Simulation summary

- hexagonal close-packed Lu: optB88-vdW cell volume 56.15 Å³, number of atoms in the cell 2
- La2Sn (I4/mcm): r²SCAN+rVV10 unit-cell volume (12 atoms) 413.5 Å³
- Hg7In2Se8S2 (P-4): r²SCAN+rVV10 cell volume 1045 Å³, number of formula units Z 2
- enargite-type Cu3PS4: r2SCAN meta-GGA cell volume V 273.9 Å³, number of formula units Z 2
- Ni2Si (Fm-3m): DFT-LDA conventional cell volume (12 atoms) 141.6 Å³
- Rh (Fm-3m): PET-OMat-S (machine-learned potential) cell volume (4 atoms) 56.16 Å³, volume per atom 14.04 Å³
- KHgInBr6 (P312): DFT (PBEsol) volume of the unit cell 309.7 Å³, number of atoms in the cell 9, volume per atom 34.41 Å³
- CaSnO3 (Cmcm): rigid-ion Morse (force field) unit cell volume 243.2 Å³, number of atoms in the cell 20
- Fr2LiDyI6 (Fm-3m): r²SCAN+rVV10 unit-cell volume 1681 Å³, number of formula units Z 4
- Li5CuO4 (C2/m): r2SCAN meta-GGA conventional cell volume (Z = 2) 186.8 Å³, volume per atom 9.341 Å³
- B2 ScPt: r²SCAN+rVV10 unit cell volume 35.06 Å³, number of atoms in the cell 2
- In3NAs2 (Imm2): PBE+D3 unit cell volume 288.3 Å³, number of atoms in the cell 12
- Sc4RhZn3 (Pmmm): r2SCAN meta-GGA cell volume V 143.7 Å³, number of atoms in the cell 8, volume per atom 17.96 Å³
- Ce3Ni6Ga5 (Immm): r2SCAN meta-GGA unit-cell volume (Z = 2) 451.1 Å³
- C26H22N2O10S2 (P-1): r²SCAN+rVV10 unit cell volume (Z = 1) 590.2 Å³
- CaPbTe2 (R-3m): DFT (PBEsol) unit-cell volume (hexagonal axes, 12 atoms) 391.0 Å³